Calculated properties

formula  space group  method  elastic stiffness constant C44 [GPa]  elastic stiffness constant C55 [GPa]  elastic stiffness constant C66 [GPa]
MgNiGeO4  Imma  r2SCAN+U  109  113  85.3